1. Ba3O9Tm4 (R3, rhombohedral), gap: HSE06, wavelength: 589, thickness: 500: PBE with independent particles and HSE06's gap independent-particle electronic dielectric constant 3.88
2. Cd2Te3Zn (Imm2, orthorhombic): r2SCAN+rVV10 with independent particles and r2SCAN+rVV10's gap independent-particle electronic dielectric constant 7.92, variation of the optical absorption onset with polarisation 0.07 eV
3. CaO6Ti2Zn (P42mc, tetragonal): r2SCAN with independent particles and HSE06's gap independent-particle electronic dielectric constant 5.21, constringence 18.8, variation of the optical absorption onset with polarisation 0.14 eV, maximum theoretical power conversion efficiency (PCE) of a solar absorber layer 500 nm thick 0.1 %, α(589 nm) 0.00 per μm
4. AgBr2Rb (Cmcm, orthorhombic): r2SCAN+rVV10 with independent particles and HSE06's gap independent-particle electronic dielectric constant 3.32, constringence 20.3, variation of the optical absorption onset with polarisation 0.37 eV, maximum theoretical power conversion efficiency (PCE) of a solar absorber layer 500 nm thick 2.0 %, α(589 nm) 0.00 per μm
5. KCaAs (P4/nmm): r2SCAN+rVV10 with independent particles and r2SCAN+rVV10's gap independent-particle electronic dielectric constant 5.85, variation of the optical absorption onset with polarisation 0.17 eV
6. CuLi2NbS4 (P31, trigonal): r2SCAN with independent particles and HSE06's gap independent-particle electronic dielectric constant 4.50, constringence 12.1, variation of the optical absorption onset with polarisation 0.01 eV, maximum theoretical power conversion efficiency (PCE) of a solar absorber layer 500 nm thick 2.7 %, α(589 nm) 0.00 per μm
7. S5SeSn2Zr (P3m1, trigonal), gap: HSE06, wavelength: 589, thickness: 500: r2SCAN+rVV10 with independent particles and HSE06's gap independent-particle electronic dielectric constant 8.02
8. NaBaPdH3 (P63/mmc): r2SCAN with independent particles and r2SCAN's gap independent-particle electronic dielectric constant 5.79, variation of the optical absorption onset with polarisation 0.32 eV
9. BInO2 (P63/m, hexagonal): r2SCAN with independent particles and HSE06's gap independent-particle electronic dielectric constant 3.82, variation of the optical absorption onset with polarisation 0.03 eV, maximum theoretical power conversion efficiency (PCE) of a solar absorber layer 500 nm thick 12.1 %, α(589 nm) 0.00 per μm
10. Na2MgZnP2 (Ibam): r2SCAN+rVV10 with independent particles and r2SCAN+rVV10's gap independent-particle electronic dielectric constant 7.60, variation of the optical absorption onset with polarisation 0.40 eV
11. NaSbSn3Te5 (R3m, rhombohedral), gap: HSE06, wavelength: 589, thickness: 500: r2SCAN+rVV10 with independent particles and HSE06's gap independent-particle electronic dielectric constant 28.29
12. BaP8 (P-1, triclinic), gap: HSE06, wavelength: 589, thickness: 500: r2SCAN with independent particles and HSE06's gap independent-particle electronic dielectric constant 11.49